Calculated properties

Calculations on CdAlSbS (space group R3m, No. 160) (temperature: 300 K) with r2SCAN+rVV10 yield a lattice thermal conductivity (a) of 10 W/(m K), a lattice thermal conductivity (b) of 10 W/(m K) and a lattice thermal conductivity (c) of 8.8 W/(m K).

With r²SCAN, we obtain for Ca3Al2As4 (space group Pnnm, No. 58) (temperature: 600 K) a lattice thermal conductivity (a) of 1.3 W/(m K), a lattice thermal conductivity (b) of 1.5 W/(m K) and a lattice thermal conductivity (c) of 3.3 W/(m K).

With r²SCAN, we obtain for EuSnSbO6 (space group P312, No. 149) (temperature: 300 K) a lattice thermal conductivity of 9.0 W/(m K), an isotopically pure lattice thermal conductivity of 9.1 W/(m K), a lattice thermal conductivity in 100 nm grains of 6.1 W/(m K), a lattice thermal diffusivity of 3.9 mm²/s, an isochoric heat capacity of 2.33 MJ/(m³ K) and a heat capacity weighted anharmonic linewidth percent of frequency of 1.0.

With r2SCAN+U, we obtain for PrMnGeO5 (space group P-1, No. 2) (temperature: 300 K) a lattice thermal conductivity (a) of 4.7 W/(m K), a lattice thermal conductivity (b) of 5.2 W/(m K) and a lattice thermal conductivity (c) of 5.5 W/(m K).

With r2SCAN+rVV10, we obtain for BSeF (space group R3m, No. 160) (temperature: 600 K) a lattice thermal conductivity (c) of 1.4 W/(m K).

Calculations on 2H-MoTe2 (space group P63/mmc) (at 600 K) with r2SCAN+rVV10 yield a lattice thermal conductivity of 8.8 W/(m K), an isotopically pure lattice thermal conductivity of 9.1 W/(m K), a lattice thermal conductivity in 100 nm grains of 5.7 W/(m K), a lattice thermal diffusivity of 5.5 mm²/s, an isochoric heat capacity of 1.59 MJ/(m³ K) and a heat capacity weighted anharmonic linewidth percent of frequency of 0.86.

With r²SCAN, we obtain for MoO3 (space group Pna21, No. 33) (temperature: 300 K) a lattice thermal conductivity (a) of 3.9 W/(m K), a lattice thermal conductivity (b) of 3.8 W/(m K) and a lattice thermal conductivity (c) of 6.7 W/(m K).

With r²SCAN, we obtain for hexagonal InGaO3 (temperature: 600 K) a lattice thermal conductivity of 10 W/(m K), an isotopically pure lattice thermal conductivity of 10 W/(m K), a lattice thermal conductivity in 100 nm grains of 6.6 W/(m K), a lattice thermal diffusivity of 3.1 mm²/s, an isochoric heat capacity of 3.35 MJ/(m³ K) and a heat capacity weighted anharmonic linewidth percent of frequency of 3.5.

Calculations on NiGeSe3 (space group C2/m, No. 12) (temperature: 600 K) with r2SCAN+rVV10 yield a lattice thermal conductivity of 3.4 W/(m K), an isotopically pure lattice thermal conductivity of 3.4 W/(m K), a lattice thermal conductivity in 100 nm grains of 2.8 W/(m K), a lattice thermal diffusivity of 1.9 mm²/s, an isochoric heat capacity of 1.75 MJ/(m³ K) and a heat capacity weighted anharmonic linewidth percent of frequency of 2.5.

With r2SCAN+U, we obtain for Fe2MoO4 (space group C2/m) (at 300 K) a lattice thermal conductivity (a) of 18 W/(m K), a lattice thermal conductivity (b) of 19 W/(m K) and a lattice thermal conductivity (c) of 19 W/(m K).

With r²SCAN, we obtain for Ce2AuP2O (space group P-1) (at 600 K) a lattice thermal conductivity (a) of 2.1 W/(m K), a lattice thermal conductivity (b) of 1.3 W/(m K) and a lattice thermal conductivity (c) of 1.0 W/(m K).

Calculations on SrAl4Sb2O12 (space group I4/m, No. 87) (temperature: 300 K) with r²SCAN yield a lattice thermal conductivity (a) of 4.8 W/(m K), a lattice thermal conductivity (b) of 4.8 W/(m K) and a lattice thermal conductivity (c) of 6.2 W/(m K).

With r2SCAN+rVV10, we obtain for AgInGeSe4 (space group I-4) (at 600 K) a lattice thermal conductivity (a) of 1.1 W/(m K), a lattice thermal conductivity (b) of 1.1 W/(m K) and a lattice thermal conductivity (c) of 1.0 W/(m K).

With r²SCAN, we obtain for InGa7N8 (space group Cm, No. 8) (temperature: 600 K) a lattice thermal conductivity (a) of 38 W/(m K), a lattice thermal conductivity (b) of 42 W/(m K) and a lattice thermal conductivity (c) of 39 W/(m K).

With r²SCAN, we obtain for Ca2LaNbO6 (space group R3, No. 146) (temperature: 300 K) a lattice thermal conductivity (a) of 3.5 W/(m K), a lattice thermal conductivity (b) of 3.5 W/(m K) and a lattice thermal conductivity (c) of 3.0 W/(m K).

Calculations on AgMg2AlS4 (space group I-42m, No. 121) (temperature: 300 K) with r²SCAN yield a lattice thermal conductivity of 3.6 W/(m K), an isotopically pure lattice thermal conductivity of 3.6 W/(m K), a lattice thermal conductivity in 100 nm grains of 2.3 W/(m K), a lattice thermal diffusivity of 2.2 mm²/s, an isochoric heat capacity of 1.65 MJ/(m³ K) and a heat capacity weighted anharmonic linewidth percent of frequency of 2.2.

Calculations on Sr2Mg(BO3)2 (space group C2/m, No. 12) (temperature: 300 K) with r²SCAN yield a lattice thermal conductivity (a) of 4.8 W/(m K), a lattice thermal conductivity (b) of 4.9 W/(m K) and a lattice thermal conductivity (c) of 3.7 W/(m K).

Calculations on CuNiF4 (space group P21/c, No. 14) (temperature: 600 K) with r2SCAN+U yield a lattice thermal conductivity (a) of 3.8 W/(m K), a lattice thermal conductivity (b) of 2.9 W/(m K) and a lattice thermal conductivity (c) of 2.7 W/(m K).

Calculations on InGeO3 (space group P-31m, No. 162) (temperature: 600 K) with r²SCAN yield a lattice thermal conductivity (a) of 10 W/(m K), a lattice thermal conductivity (b) of 10 W/(m K) and a lattice thermal conductivity (c) of 7.3 W/(m K).

Calculations on TbCuS2 (space group P21/c, No. 14) (temperature: 300 K) with r²SCAN yield a lattice thermal conductivity (a) of 1.9 W/(m K), a lattice thermal conductivity (b) of 2.3 W/(m K) and a lattice thermal conductivity (c) of 1.9 W/(m K).

With r²SCAN, we obtain for MgInAlS4 (space group I-4) (at 300 K) a lattice thermal conductivity (a) of 7.2 W/(m K), a lattice thermal conductivity (b) of 7.2 W/(m K) and a lattice thermal conductivity (c) of 9.5 W/(m K).

Calculations on CsLuS2 (space group P63/mmc, No. 194) (temperature: 600 K) with r2SCAN+rVV10 yield a lattice thermal conductivity of 2.0 W/(m K), an isotopically pure lattice thermal conductivity of 2.0 W/(m K), a lattice thermal conductivity in 100 nm grains of 1.6 W/(m K), a lattice thermal diffusivity of 1.3 mm²/s, an isochoric heat capacity of 1.50 MJ/(m³ K) and a heat capacity weighted anharmonic linewidth percent of frequency of 3.6.

With r2SCAN+rVV10, we obtain for RbLuSe2 (space group R-3m) (at 300 K) a lattice thermal conductivity (a) of 4.0 W/(m K), a lattice thermal conductivity (b) of 4.0 W/(m K) and a lattice thermal conductivity (c) of 2.4 W/(m K).

Calculations on LiBa2Fe2N3 (space group C2/c, No. 15) (temperature: 600 K) with r²SCAN yield a lattice thermal conductivity (a) of 1.9 W/(m K), a lattice thermal conductivity (b) of 1.6 W/(m K) and a lattice thermal conductivity (c) of 1.6 W/(m K).